First-principles data

r²SCAN+U predicts that W2(PO4)3 (space group P2_1/c) has a largest spin moment within a sphere of 0.95 μB and a best other order less best altermagnet of -1.7 meV per magnetic atom. r²SCAN+U gives FePdSbO6 (space group P-31c) a largest spin moment within a sphere of 4.05 μB, a mean spin splitting in the top 1 eV of filled states of 0.022 eV, a mean spin splitting in the bottom 1 eV of empty states of 0.028 eV and a best other order less best altermagnet of 4.7 meV per magnetic atom. DFT (r2SCAN) predicts that Na4IrO4 (space group I4/m) has a largest spin moment within a sphere of 1.17 μB. DFT (r2SCAN) gives SrFe2P4 (space group I4/mmm) a largest spin moment within a sphere of 0.60 μB. r²SCAN+U predicts that BaLaCoTaO6 (space group Cm) has a largest spin moment within a sphere of 2.63 μB. r²SCAN+rVV10 predicts that Nb2VSe6 (space group P-1) has a largest spin moment within a sphere of 1.85 μB.